DFT results

| Crystal | Symmetry | Method | Result |
|---|---|---|---|
| Ta2VB4 | Immm | LDA | conventional cell volume 133.9 Å³; number of formula units Z 2; volume per atom 9.565 Å³ |
| Ta3Se4 | P6_3/m | r²SCAN | unit cell volume (Z = 2) 304.2 Å³ |
| PbCuSbTe3 | P2_1/m | MACE-MPA-0 (machine-learned potential) | unit-cell volume (12 atoms) 386.9 Å³; volume per atom 32.24 Å³ |
| Cd5S4Te | I-4m2 | Stillinger-Weber (force field) | unit-cell volume 529.4 Å³; number of formula units Z 2; volume per atom 26.47 Å³ |
| Ti3Ru2Au | P4/mmm | r²SCAN | unit-cell volume 92.14 Å³; number of formula units Z 1 |
| KHf4S8 | F-43m | PBE | unit-cell volume (Z = 4) 1303 Å³ |
| gamma-germanium nitride | Fd-3m | PBEsol | unit cell volume (56 atoms) 557.4 Å³; volume per atom 9.954 Å³ |
| TiAuZnSi | Pmmm | PBEsol | unit cell volume (Z = 1) 59.49 Å³ |
| Ca2IrRhGa | C2 | PBEsol | unit cell volume 199.1 Å³; number of formula units Z 2; volume per atom 19.91 Å³ |
| B2 ScAg | Pm-3m | PBEsol | unit cell volume 38.71 Å³; number of formula units Z 1; volume per atom 19.35 Å³ |
| Li2PbGeSe4 | I-42m | PBEsol | cell volume 371.5 Å³; number of formula units Z 2; volume per atom 23.22 Å³ |
| γ-bismuth tungstate | - | PBEsol | conventional cell volume (Z = 4) 491.0 Å³ |